* Mn5Si3-type Zr5Si3, for T = 600 K: DFT-r2SCAN third-order anharmonic force in classically sampled thermal configurations as a percent of the harmonic force 17, four-phonon percentage of the total scattering rate of heat-carrying phonons 5, tunnelling contribution as a percentage of thermal conductivity 3
* Pb3Bi2Te6 (P3112): DFT-r2SCAN electronic dielectric constant 26.51
* In7AlAs8 (F-43m): r2SCAN+rVV10, harmonic min. cell-doubling phonon freq. (r2SCAN, imaginary as negative) 37 cm^-1, highest zone-centre mode frequency from r²SCAN, neglecting LO–TO splitting 322 cm^-1, minimum optical phonon frequency at q = 0 (r2SCAN, imaginary given as negative) 42 cm^-1, r2SCAN phonon frequency averaged over all modes 158 cm^-1, zero-point vibrational energy (ZPVE) from the r2SCAN meta-GGA 29.3 meV/atom, upper bound of the lowest-frequency phonon gap divided by its lower bound (r²SCAN including dispersion interactions, 1 without a gap) 1.06
* Na2BaSrB2O6 (Cm), +1% biaxial strain in the (100) plane: HSE06+BSE E_b (lowest direct exciton) 0.784 eV, refractive index n at 589 nm with electron-hole interaction 1.804
* AgInO(SeO4) (C2/c), mobile electrons: r2SCAN+SOC (S²σ/τ)_max at room temperature 2.4 ×10¹⁰ W/(m K² s), (S²σ/τ)_max at T = 600 K 6.8 ×10¹⁰ W/(m K² s), (S²σ/τ)_max at T = 900 K 12 ×10¹⁰ W/(m K² s)
* CoPdPt2O6 (Cmmm): r2SCAN+U c_V(298 K) 0.277 kJ/(kg K)
* Ba3In2Sn2 (C2/m): DFT-HSE06 calculated band gap E_g 0.00 eV
* Li3YSb2 (P-3m1): r2SCAN+rVV10 heat of formation -0.97 eV per atom
* CaBi6O4(PO4)4 (P-1): DFT-r2SCAN highest phonon frequency ω_max 1119 cm^-1, highest longitudinal-optic mode frequency at the Brillouin zone centre 1119 cm^-1, average phonon frequency 404 cm^-1, Debye temperature Θ_D based on the mean phonon frequency ⟨ω⟩ 775 K, width of the widest forbidden frequency range between phonon bands 316 cm^-1, zero-point vibrational energy 75.2 meV/atom
* Sr2Ni2Ga3 (C2/m): DFT-r2SCAN electric field gradient V_zz at Sr -9.89 ×10²¹ V/m², asymmetry parameter of the electric field gradient at Sr 0.67, magnitude of C_Q(Sr) 72.9 MHz, highest pure quadrupole resonance frequency of strontium 11.7 MHz, electric field gradient V_zz at Ni 2.55 ×10²¹ V/m², asymmetry parameter of the electric field gradient at Ni 0.94
* Sc3AgO (Cmcm): DFT-r2SCAN number of interstitial electrons per formula unit 0.20
* a-S60As22Ga18: r2SCAN+rVV10 (remark: a learned potential made the glass; its conductivities tend to be high) Cahill-Watson-Pohl minimum thermal conductivity at room temperature 0.41 W/mK, high-temperature minimum thermal conductivity (Cahill model) 0.42 W/mK, longitudinal wave velocity 3.06 km s⁻¹, transverse sound speed c_T 1.71 km s⁻¹
* Sc2InS (R-3m): G0W0 from r2SCAN G0W0 quasiparticle lifetime of electrons 2 eV above the Fermi level 4.9 fs, G0W0 electron inelastic mean free path at 2 eV 1.3 nm, G0W0 electron inelastic mean free path at 5 eV 0.6 nm, G0W0 hole lifetime at 2 eV 3.8 fs, inelastic mean free path (IMFP) of 2 eV holes from G₀W₀ 1.7 nm
* Ga2SiS (I-42d), for T = 300 K: DFT-r2SCAN median heat-carrier MFP 180 nm, median group velocity v_g of the heat carriers 3.0 km s⁻¹, τ_median of heat-conducting phonons 61 ps
* ZnInAsTe (R3m): r2SCAN+rVV10 shifted to the HSE06 gap index of refraction at 589 nm for light polarized perpendicular to the c-axis 3.45, index of refraction along c at a wavelength of 589 nm 3.44
* Ca3YMg4 (P4/mmm): DFT-r2SCAN Y magnetic moment 0.16 μ_B
* Fe-langasite Sr3Fe3TaSi2O14: r2SCAN+U K/μ 2.63, longitudinal sound velocity 5.56 km s⁻¹, transverse wave speed c_T 2.80 km s⁻¹, mean sound velocity v_m 3.14 km s⁻¹, Θ_D 393 K, minimum lattice thermal conductivity 1.1 W/mK
* FeGe4P4 (P1): DFT-r2SCAN (remark: signs depend on the cell's orientation) d31 0.0 pC/N, d32 -0.4 pC/N, d33 0.9 pC/N, d34 1.1 pC/N, d35 -1.1 pC/N, d36 0.8 pC/N
* (C8H6O4)(C4H4N2) (P-1): r2SCAN+rVV10 conduction-band effective mass 8.60 mₑ
* a-Ga2O3–SnO2–ZnO (22 mol% Ga2O3, 42.7 mol% SnO2, 35.4 mol% ZnO): r2SCAN with HSE06's shift (remark: a learned potential made the glass) refractive index n at λ = 633 nm 1.998
* Hf2TiS3Se3 (P3m1): SCAN conduction-band effective mass 0.98 mₑ
* Gd2GeO5 (C2/c): DFT-r2SCAN (remark: without LO-TO splitting) highest Γ-point phonon frequency 809 cm^-1
* MnFe2Pd9 (P4/mmm): DFT-r2SCAN net magnetization 0.92 T, spin polarization at the Fermi level -52 %
* CuPtAsS2 (Cmc21), mobile electrons: HSE06+SOC peak thermoelectric power factor per relaxation time at room temperature for a thermopower magnitude of 100 μV/K or more 7.2 ×10¹⁰ W/(m K² s)
* K3LiIrO4 (C2/c): r2SCAN with the gap of HSE06, with independent particles k_film(365 nm) 0.08, film RI at 365 nm 2.07
* C7H4O3S (P21/c): r2SCAN+rVV10 conduction-band density-of-states effective mass 6.7 mₑ, effective conduction band density of states (300 K) 4.4e+20 cm⁻³, spacing of the two lowest CBs 0.00 eV, hole effective mass m_p* 3.4 mₑ, m_h* (DOS) 11 mₑ, N_V (300 K) 9.1e+20 cm⁻³
* PoSbBr (P3m1), ultrathin sheet, thickness of 3 layers: rVV10 cleaving energy 0.69 J m⁻²
* ScHf2Co3 (P4/mmm): DFT-r2SCAN minimum hafnium–cobalt bond distance d_min 2.68 Å, minimum scandium–cobalt bond distance d_min 2.79 Å
* BaAu2S2 (I41/amd), holes: r2SCAN+SOC S at carrier concentration 1e+18 cm⁻³ and T = 900 K 721 uV/K, S at carrier concentration 1e+19 cm⁻³ and T = 900 K 523 uV/K, S at carrier concentration 1e+20 cm⁻³ and T = 900 K 325 uV/K, S at carrier concentration 1e+21 cm⁻³ and T = 900 K 139 uV/K
* Ba3Mg3In8 (Immm): DFT-r2SCAN electron–phonon coupling constant λ 0.33, Σλ_ν/λ for the three lowest phonon branches (ν = 1–3) 13 %, superconducting T_c 0.00 K, superconducting critical temperature T_c (anisotropic calculation) 0.00 K, renormalized Sommerfeld coefficient γ_0(1 + λ_ep) 13 mJ/(K² mol of formula units), sum of the spin-up and spin-down DOS at the Fermi energy 0.31 per eV per atom
* Cd4SeSTe2 (Aem2): DFT-r2SCAN volume per atom 30.9 Å^3/atom
* BaAgAs (P63/mmc), mobile electrons: HSE06+SOC S at carrier concentration 1e+18 cm⁻³ and T = 300 K -373 uV/K, S at carrier concentration 1e+19 cm⁻³ and T = 300 K -244 uV/K, S at carrier concentration 1e+20 cm⁻³ and T = 300 K -145 uV/K, S at carrier concentration 1e+21 cm⁻³ and T = 300 K -58 uV/K